We ran r²SCAN on Al2PSb (space group R3m) (at 1 GPa) and found that its lattice constant a is 4.097 Å, its lattice constant c is 40.34 Å, its density is 3.513 g/cm³, its mean distance to the nearest neighbour is 2.457 Å, its shortest distance from P to its first shell of neighbours is 2.361 Å and its longest distance from P to its first shell of neighbours is 2.462 Å.
We ran r²SCAN+U on alpha-ferrous sulfate (at a temperature of 300 K) and found that its frequency below which heat is carried (50%) is 86 cm-1 and its frequency below which heat is carried (90%) is 185 cm-1.
When CuSO4·5H2O (space group P-1) is calculated with optB86b-vdW, the formation energy is -1.1 eV per atom. Measurements on it find a formation enthalpy of -2279.7 kJ/mol for CuSO4(H2O)5 (chalcanthite, 298 K).
When monoclinic LiSnSi3P4 (space group C2/m, No. 12) is calculated with r²SCAN+rVV10, the mean surface energy of the equilibrium shape is 0.41 J/m², the share of the equilibrium shape on its main form of face is 40 %, the flatness of the equilibrium shape is 1.11, the elongation of the equilibrium shape is 2.89, the sphericity of the equilibrium shape is 0.77 and the formation energy of a 5 nm particle is -0.176 eV per atom.
We ran dielectric-dependent PBE0 on amorphous Ti0.7Hf0.3O1.71N0.19 on InGaP2 (remark: a learned potential made the glass; this method failed its lab check) and found that its theoretical insulator gap is 4.244 eV.
We ran r²SCAN on hexagonal YGaO3 (space group P63/mmc, No. 194) and found that its volume is 12 Å³ per atom.
We ran r²SCAN on monoclinic CaHf4N6 (space group C2, No. 5) and found that its volume is 13 Å³ per atom.
When orthorhombic KFe2Sb2 (space group Cmmm, No. 65) is calculated with r²SCAN, the net magnetic moment is 0.0 μB per atom.
We ran r²SCAN on tetragonal NbAu8 (space group I4/mmm, No. 139) and found that its states at the Fermi level per eV per atom of its element (Nb 4d) is 2.30 and its states at the Fermi level per eV per atom of its element (Au 5d) is 0.15.
We ran r²SCAN with HSE06 band edges on Mg on In's site in RbIn5S8 (space group C2/m) (site 2d at 0 0.5 0.5, in the growth that favours it most) and found that its formation energy with Fermi level at valence band top (charge +1) is 0.82 eV and its formation energy with Fermi level at valence band top (charge -1) is 1.74 eV.
When rhombohedral Ba4Ta2WO12 (space group R3m, No. 160) is calculated with r²SCAN, the vibrational free energy (50 K) is 58 meV/atom, the vibrational free energy (100 K) is 55 meV/atom, the vibrational free energy (200 K) is 43 meV/atom, the vibrational free energy (298 K) is 22 meV/atom, the vibrational free energy (600 K) is -81 meV/atom and the vibrational free energy (1000 K) is -272 meV/atom.
When ZnVTe2 (space group C2) is calculated with r²SCAN+rVV10, the largest atomic moment is 2.55 μB, the magnetisation is 0.30 T and the lead of parallel spins over the best other order is 15 meV per magnetic atom.
We ran r²SCAN+rVV10 with HSE06 band edges on an AlInAs2(001) [zincblende (100)]/NdS2(100) stack (remark: 4f levels left out) and found that its valence offset (film less substrate) is 1.02 eV and its conduction offset (film less substrate) is 1.40 eV.
When orthorhombic URh2Si2 (space group Fmmm, No. 69) (+2.25% biaxial (110) strain at constant perpendicular cell length) is calculated with HSE, the theoretical band gap is 0.0 eV.
We ran r²SCAN on a TiPt8/β-Ga2O3(001) stack and found that its interface energy is 1.18 J/m².
When tetragonal Ba2RhO4 (space group I41/acd, No. 142) is calculated with HSE, the sizes of the largest moments within atomic spheres (Rh) is 0.50 μB and the sizes of the largest moments within atomic spheres (O) is 0.15 μB.
When Y4MgGa12 (space group Im-3m) is calculated with r²SCAN, the volume is 19 Å³ per atom.
We ran r²SCAN+U+rVV10 shifted to the HSE06 gap on rhombohedral Na2AgCrBr6 (space group R3, No. 146) and found that its refractive index at 589 nm (across c) is 2.27 and its refractive index at 589 nm (along c) is 2.32.
When NiPtLi12 (space group P2/m) is calculated with GGA-PBEsol, the mean distance from Ni to its 8 nearest neighbours is 2.650 Å and the mean distance from Pt to its 8 nearest neighbours is 2.660 Å.
When a substitutional N impurity at the P site in triclinic RuSi4P4 (space group P1, No. 1) (1a site at (0.77, 0.64, 0.56)) is calculated with r²SCAN with HSE06 band edges (remark: further charges may be stable), the transition level above valence band (0/-2) is 2.03 eV and the transition level below conduction band (0/-2) is 0.21 eV.
We ran r²SCAN+rVV10 on monoclinic BiTeSe (space group C2/m, No. 12) (remark: elastically unstable) and found that its elastic constant (C11) is 32.3 GPa, its elastic constant (C12) is 18.5 GPa, its elastic constant (C13) is 13.5 GPa, its elastic constant (C22) is 57.1 GPa, its elastic constant (C23) is 9.5 GPa and its elastic constant (C33) is 59.1 GPa.
When trigonal NaLiReBr6 (space group P-31c, No. 163) is calculated with r²SCAN+rVV10, the energy above hull is 20 meV/atom, the cohesive energy is 3.19 eV/atom, the density is 4.76 g/cm³ and the formation energy with spin-orbit coupling is -1.000 eV/atom.
When monoclinic copper(II) bromide (space group C2/m, No. 12) is calculated with r²SCAN+rVV10, the bulk over shear modulus is 1.84, the longitudinal sound speed is 2.68 km/s, the transverse sound speed is 1.50 km/s, the mean sound speed is 1.67 km/s, the Debye temperature is 170 K and the minimum lattice thermal conductivity is 0.37 W/(m K).
When monoclinic Cr2MoO8 (space group Cm, No. 8) is calculated with r²SCAN+U+rVV10, the exfoliation energy is 22.6 meV/Å², the exfoliation energy is 68 meV/atom, the layer step in vacuum level is 0.56 eV and the layer thickness between outermost nuclei is 4.34 Å.